Y2ScAlN4 (Cmmm) by HSE -> unit cell volume 200.1 Å³, number of formula units Z 2, volume per atom 12.51 Å³
Ru9O10 (P-1) by GGA-PBEsol -> unit cell volume 205.2 Å³, number of atoms in the cell 19
Na4UO5 (I4/m) by r²SCAN -> unit cell volume 259.8 Å³, number of atoms in the cell 20
Pb3ZrTi2O9 (P4mm) by GGA-PBE (remark: doubtful: it relaxed to a cell whose proportions differ from the given one's by over 8%) -> unit cell volume 215.8 Å³, number of atoms in the cell 15